- PdSi–Si(111) interface, with segregated Al: r2SCAN with HSE06 band edges (remark: this method failed its lab check) electron injection barrier 0.64 eV, hole injection barrier 0.48 eV
- HfN–InGaP2(001) interface: r2SCAN with HSE06 band edges (remark: this method failed a lab check: a barrier's change between two contacts on one III–V crystal; this method failed a lab check: a barrier's change between two nitrides or other such compounds on Si or Ge) electron injection barrier 0.92 eV, hole injection barrier 0.81 eV
- a-Al0.6Zr0.4O1.7/InAlAs2 insulator-semiconductor interface: r2SCAN with hybrid band edges (remark: a learned potential made the glass; this method failed its lab check) conduction-band offset ΔE_c (barrier for electrons) 1.869 eV, valence-band offset ΔE_v (barrier for holes) 3.407 eV
- Fm-3m HoS(100) on P4/nmm LaCuOSe(102): r2SCAN+rVV10 with HSE06 band edges (remark: this method failed a lab check: a barrier's change between two metals on one substrate; 4f levels left out) electron injection barrier 0.600 eV, hole injection barrier 2.02 eV
- MgPd(110) (Pm-3m) contact on Mg3P2(110) (Ia-3): r2SCAN+rVV10 with HSE06 band edges (remark: this method failed a lab check: a barrier's change between two metals on one substrate) electron injection barrier 0.76 eV, hole injection barrier 1.47 eV
- a-Si0.6Y0.4O1.8/3C-SiC insulator-semiconductor interface: r2SCAN with hybrid band edges (remark: a learned potential made the glass; this method failed its lab check) conduction-band offset ΔE_c (barrier for electrons) 3.147 eV, valence-band offset ΔE_v (barrier for holes) 2.241 eV
- BaF2(110) (fluorite type)–Nb(110) interface: r2SCAN+rVV10 with HSE06 band edges electron injection barrier 2.34 eV
- Fm-3m Rh(100) on I41/amd TiO2(112): r2SCAN+rVV10 with HSE06 band edges (remark: this method failed a lab check: a barrier's change between two metals on one substrate) electron injection barrier 0.438 eV, hole injection barrier 3.15 eV [experiment: Rh on TiO2 (rutile): Schottky barrier for electrons = 0.6 eV (n-type, in air)]
- Pd(001) on Al2O3(01−12) (corundum structure): r2SCAN+rVV10 with HSE06 band edges electron injection barrier 4.62 eV
- Fm-3m NbN(100) on F-43m ScNiSb(100): r2SCAN+rVV10 with HSE06 band edges (remark: this method failed a lab check: a barrier's change between two metals on one substrate) electron injection barrier 0.118 eV, hole injection barrier 0.242 eV
- VNi2–3C-SiC(110) interface: r2SCAN with HSE06 band edges (remark: this method failed its lab check) electron injection barrier 0.79 eV, hole injection barrier 1.43 eV
- AuAl2 on GaP(001): r2SCAN with HSE06 band edges (remark: this method failed a lab check: a barrier's change between two contacts on one III–V crystal; this method failed a lab check: a barrier's change between two nitrides or other such compounds on Si or Ge) electron injection barrier 1.20 eV, hole injection barrier 1.04 eV
- HfSe2 monolayer/Zn(0001): r2SCAN+rVV10 with HSE06 band edges (remark: this method failed a lab check: a barrier's change between two contacts, against spectra) electron injection barrier 0.207 eV, hole injection barrier 0.929 eV
- a-Hf0.9Y0.1O1.95/GaN insulator-semiconductor interface: r2SCAN with hybrid band edges (remark: a learned potential made the glass; this method failed a lab check: barrier for electrons) conduction-band offset ΔE_c (barrier for electrons) 1.896 eV
- Al(111) (Fm-3m) contact on MgAl2Se4(0001) (R-3m): r2SCAN+rVV10 with HSE06 band edges (remark: this method failed a lab check: a barrier's change between two metals on one substrate) electron injection barrier 0.55 eV, hole injection barrier 1.41 eV
- MoSe2 monolayer/Ag(111): r2SCAN+rVV10 with HSE06 band edges (remark: this method failed a lab check: a barrier's change between two contacts, against spectra) electron injection barrier 0.438 eV, hole injection barrier 1.37 eV
- Pb(110) (Fm-3m) contact on CuBr(110) (F-43m): r2SCAN+rVV10 with HSE06 band edges (remark: this method failed a lab check: a barrier's change between two metals on one substrate) electron injection barrier 1.27 eV, hole injection barrier 0.920 eV
- NbAs(101) (I4_1md) contact on Gd3NbO7(111) (Cmcm), coincidence cell 2: r2SCAN+rVV10 with HSE06 band edges (remark: this method failed a lab check: a barrier's change between two metals on one substrate; 4f levels left out) electron injection barrier 0.541 eV, hole injection barrier 3.72 eV
- Ag(100) (Fm-3m) contact on CuGaO2(01-12) (R-3m): r2SCAN+rVV10 with HSE06 band edges (remark: this method failed a lab check: a barrier's change between two metals on one substrate) electron injection barrier 0.613 eV, hole injection barrier 1.83 eV
- PdSe2 monolayer/NbSe2: r2SCAN+rVV10 with HSE06 band edges (remark: this method failed a lab check: a barrier's change between two contacts, against spectra) electron injection barrier 1.68 eV, hole injection barrier 0.566 eV
- Cu2GeTe3(010) (Imm2) contact on GeO2(100) (P4_2/mnm): r2SCAN+rVV10 with HSE06 band edges (remark: this method failed a lab check: a barrier's change between two metals on one substrate) electron injection barrier -0.116 eV, hole injection barrier 3.87 eV
- PdTe(10-10) (P6_3/mmc) contact on LaSeF(10-12) (P6_3/mmc): r2SCAN+rVV10 with HSE06 band edges (remark: this method failed a lab check: a barrier's change between two metals on one substrate) electron injection barrier 1.06 eV, hole injection barrier 1.39 eV
- Fd-3m LaRh2(111) on R-3m MgB9N(0001): r2SCAN+rVV10 with HSE06 band edges (remark: this method failed a lab check: a barrier's change between two metals on one substrate) electron injection barrier 1.27 eV, hole injection barrier 1.08 eV
- Ti2AlN on 6H-SiC(0001): r2SCAN with HSE06 band edges (remark: this method failed its lab check) electron injection barrier 0.40 eV, hole injection barrier 2.51 eV